First-principles data

Cu3Y3Sb4 (I-43d), Cu self-interstitial, in the growth that favours it most by r2SCAN with HSE06 band edges → defect formation energy at the valence band maximum (q = +1) 0.92 eV, defect formation energy at the valence band maximum (q = 0) 1.54 eV
GaAl3N4 (P-43m), Ga vacancy, in the growth that favours it most by r2SCAN with HSE06 band edges → defect formation energy at the valence band maximum (q = +3) 5.00 eV, defect formation energy at the valence band maximum (q = +2) 6.41 eV, defect formation energy at the valence band maximum (q = -2) 12.09 eV, defect formation energy at the valence band maximum (q = -3) 15.63 eV
Ga2SiSe (I-42d), antisite Si on the Ga sublattice, in the growth that favours it most by r2SCAN with HSE06 band edges → defect formation energy at the valence band maximum (q = +1) 0.19 eV, defect formation energy at the valence band maximum (q = -1) 3.31 eV
Pb3Li14Rb2O14 (Immm), Mg on the Li site, site 4g at 0 0.34 0, in the growth that favours it most by r2SCAN with HSE06 band edges (remark: further charges may be stable) → defect formation energy at the valence band maximum (q = +1) -1.18 eV